Simulation summary

HfZr₄ (Immm), under biaxial strain of +2% in the (010) plane, other dimensions fixed by DFT (r2SCAN) → softest optical mode frequency at q = 0 (negative if unstable) 68.28 1/cm
Sc₄FeIr₃ (I4/mmm) by DFT (r2SCAN) (remark: metallic, and in good metals electrons carry most of the heat) → K/G 2.11, longitudinal wave velocity 4.98 km/s, transverse sound velocity 2.68 km/s, average sound velocity 3.00 km/s, Debye temperature 350 K, amorphous limit of the lattice thermal conductivity 0.88 W m⁻¹ K⁻¹
bilayer MoZnTeO6 by r²SCAN+rVV10 (remark: this method failed a lab check: normal stiffness) → interlayer normal stiffness 112 GPa/nm
LaIrGa (Pnma) by DFT (r2SCAN) → electric field gradient V_zz at La 5.44 ×10²¹ V/m², electric field gradient asymmetry η at the lanthanum nucleus 0.09, abs(C_Q) for La 27.1 MHz, highest zero-field quadrupole resonance frequency of the La nuclei 5.80 MHz, electric field gradient V_zz at Ga 3.79 ×10²¹ V/m², electric field gradient asymmetry η at the gallium nucleus 0.99
TiIrZn (P3̄m1) by DFT (r2SCAN) → D_calc 11.63 g cm⁻³, energy relative to the most stable decomposition products -33 meV atom⁻¹, cohesive energy per atom 5.13 eV/atom, total density of states (TDOS) at E_F 0.23 per eV per atom
RbKPdH2 (I4mm) by DFT (r2SCAN) → formation energy relative to the convex hull 6 meV atom⁻¹, cohesive energy per atom 2.37 eV/atom, D_calc 3.48 g cm⁻³
MgAg₁₂Al₃ (P4/mmm) by DFT (r2SCAN) → average net Bader charge per Mg atom 1.57 e, average net Bader charge per Ag atom -0.38 e, average net Bader charge per Al atom 1.00 e
VSbS₃ (Pnma) by r²SCAN+rVV10 → enthalpy of formation -0.80 eV/atom